crystal  symmetry  theory  modulus of rigidity (G) [GPa]  E-modulus [GPa]
LiAl(SeO4)2  P-4, tetragonal  r2SCAN meta-GGA  10  24